Formula; Space group; Case; Functional; Result
copper silicide (CuSi); Immm, no. 71; -; r²SCAN; "electron–phonon coupling constant λ 0.30; partial λ of the lowest three phonon branches relative to λ_tot 38 %; SC transition temperature (Tc) 0.00 K; superconducting critical temperature T_c (anisotropic calculation) 0.00 K; electronic heat capacity coefficient renormalised by electron-phonon coupling 1.5 mJ/(K² mol of formula units); spin-summed density of states at the Fermi energy 0.24 per eV per atom"
BiMnO(AsO4); P-1; (001) surface, ending in O over As, from the bulk band edges; r2SCAN+U; VBM depth below vacuum 6.7 eV
rhodium bismuth telluride (RhBi₃Te); P2₁/m, no. 11; -; r2SCAN+rVV10; "reflectivity for light of wavelength 450 nm 53 %; reflectivity for light of wavelength 550 nm 53 %; reflectivity for light of wavelength 633 nm 52 %; reflectivity for light of wavelength 650 nm 52 %"
Mg-Ni-Ir-In compound Mg₄NiIrIn₂; P6̄m2, no. 187; -; r²SCAN; bulk elastic modulus 82 GPa